Within optPBE-vdW, S$_{3}$SeSnZr in Cm, No. 8 is found to have a near-Fermi-level density of states (DOS, window half-width ≈ 0.2 eV) of 0.167 states/eV per atom.
Within DFT-r2SCAN, Al$_{3}$Sc$_{12}$Ti in P4/mmm, No. 123 is found to have a near-Fermi-level density of states (DOS, window half-width ≈ 0.4 eV) of 1.274 states/eV per atom.
Within HSEsol, P$_{2}$Ta in P6/mmm, No. 191 is found to have a calculated energy gap of 0.00 eV.
Within DFT-r2SCAN, O$_{4}$SbSc in Cmmm, No. 65 (evaluated at temperature T = 600 K) is found to have a median v$_{g}$ (heat carriers, highest-κ direction) of 3.8 km/s and a median lifetime of the phonons responsible for heat conduction along the easiest heat-flow direction of 3.9 ps.
La$_{4}$RhZn$_{3}$ in Pmm2, No. 25 was studied in DFT-PBEsol, where its ΔH$_{f}$ equals -0.35 eV atom⁻¹.
Within r²SCAN+U, Cl$_{6}$KPuU in P-31c, No. 163 is found to have an energy separation between the spin-up and spin-down valence band maxima of 4.82 eV and an opposite-spin CBM relative to the overall CBM of 0.55 eV.
AgSn$_{3}$Sr in I4mm, No. 107 was studied in AM05+U+SOC, where its near-Fermi-level density of states (DOS, window half-width ≈ 0.2 eV) equals 0.305 states/eV per atom.
A S antisite on the Cd site in CdMg$_{2}$S$_{3}$ in Fdd2, No. 43 (under the most favorable growth conditions for the defect) was studied in r²SCAN with HSE06 band edges, where its defect formation energy at the valence band maximum (q = +3) equals 0.95 eV, its defect formation energy at the valence band maximum (q = +2) equals 0.67 eV, its defect formation energy at the valence band maximum (q = +1) equals 1.07 eV, its defect formation energy at the valence band maximum (q = 0) equals 2.16 eV, its defect formation energy at the valence band maximum (q = -1) equals 4.48 eV and its defect formation energy at the valence band maximum (q = -2) equals 6.93 eV.
Within PET-OMat-S (machine-learned potential), WRuCu in I4mm is found to have a volume of 14.0 Å3/atom.
Within LDA+SOC, Nb3VTe8 in R-3m (remark: not the ground state) is found to have a near-Fermi-level density of states (DOS, window half-width ≈ 0.4 eV) of 0.693 states/eV per atom, a maximum local spin moment of 1.205 Bohr magnetons and a largest magnitude of the atomic orbital moment μ$_{L}$ of 0.019 Bohr magnetons.
Hf$_{2}$NSc in P6$_{3}$/mmc, No. 194 (under uniaxial strain of -1.2% in the [11-20] direction) was studied in DFT-r2SCAN, where its frequency of the lowest Γ-point optical mode (negative values denote imaginary frequencies) equals 39.98 cm⁻¹.
Within DFT-r2SCAN, Ba$_{2}$F$_{2}$MgO$_{2}$ in I4/mmm, No. 139 is found to have a theoretical density of 5.02 g cm⁻³ and a cohesive energy (E$_{coh}$) of 5.14 eV atom⁻¹.
RbY2TlSe4 in P-6m2 (+1% biaxial strain in the (11-20) plane) was studied in SG4 (remark: doubtful), where its electron effective mass m* equals 0.65 m_e.
Within DFT-HSE06, GeSi$_{2}$Sn in P-4m2, No. 115 (superlattice with 3/3 periodicity) is found to have a calculated energy gap of 0.71 eV.
Within DFT-r2SCAN, Cm(IO3)3 in P21/c is found to have an electron effective mass for density of states calculations of 7.2 m_e, a N$_{C}$ (300 K) of 4.8e+20 cm^-3, a CB1–CB2 separation within the CBM spin channel of 0.00 eV, a m$_{h}$ of 22 m_e, a valence band DOS mass of 17 m_e and a VB effective density of states at 300 K of 1.7e+21 cm^-3.
Within DFT-r2SCAN, GeMg$_{6}$O$_{8}$ in Fm-3m, No. 225 is found to have a Pugh ratio (K/G) of 1.34, a longitudinal wave velocity of 8.80 km/s, a transverse wave speed c$_{T}$ of 5.38 km/s, an average sound velocity of 5.94 km/s, a Debye temperature of 826 K and a minimum lattice thermal conductivity of 2.4 W m⁻¹ K⁻¹.
Within DFT-r2SCAN, α-SeTi$_{2}$ is found to have a maximum phonon frequency of 329 cm⁻¹, a phonon band center of 213 cm⁻¹, a Θ$_{D}$ from the first moment of the phonon DOS of 408 K, a width of the largest phonon bandgap of 0 cm⁻¹, a vibrational energy at 0 K of 39.6 meV/atom and a c$_{v}$ at 298 K of 0.390 J/(g K).
Within DFT-r2SCAN, CaLa$_{2}$NbO$_{6}$ in R-3, No. 148 is found to have a La 5d PDOS per atom integrated over occupied states of 1.2, a DOS-weighted average of E − E$_{VBM}$ over occupied La 5d states of -5.61 eV, a La 4f PDOS per atom integrated over occupied states of 0.2, a DOS-weighted average of E − E$_{VBM}$ over occupied La 4f states of -4.34 eV, a Nb 4d PDOS per atom integrated over occupied states of 2.7 and a DOS-weighted average of E − E$_{VBM}$ over occupied Nb 4d states of -5.51 eV.
O$_{5}$Ti$_{2}$Tl$_{2}$ in C2/m, No. 12 was studied in DFT-r2SCAN, where its E$_{hull}$ equals 38 meV/atom, its cohesive energy (E$_{coh}$) equals 5.54 eV atom⁻¹, its theoretical density equals 6.65 g cm⁻³ and its heat of formation with spin-orbit effects included equals -2.423 eV atom⁻¹.
Bi$_{2}$Sr$_{2}$Zn in Pbcm, No. 57 was studied in r²SCAN+rVV10, where its valence-band separation E$_{v1}$ − E$_{v2}$ equals 0.14 eV.
Within r²SCAN+rVV10 shifted to the HSE06 gap, InSe$_{6}$Y$_{3}$ in Cmc2$_{1}$, No. 36 is found to have a calculated E$_{onset}$ − E$_{g}$ of 0.34 eV, a photon energy hν at the 10 per micron onset of direct absorption of 3.27 eV, a 589 nm absorption coefficient due to k-conserving transitions of 0.00 per μm and a maximum theoretical PV efficiency for a 0.5-micrometer-thick absorber (direct absorption only) of 8.7 %.
Within DFT-PBEsol, Pt5Cu2Al7 in Cmmm is found to have a ΔH$_{f}$ of -0.76 eV atom⁻¹.
Within r²SCAN+rVV10, GeOSr$_{3}$ in Imma, No. 74 is found to have a magnitude of e²qQ/h at the O site of 0.165 MHz and a highest-frequency O NQR line of 0.048 MHz.
As$_{3}$LaY$_{2}$ in Immm, No. 71 was studied in r²SCAN+rVV10, where its CIE 1976 lightness equals 65, its a* value equals 2, its CIE 1976 b* coordinate equals -1 and its colour coordinate C* (CIELAB) equals 2.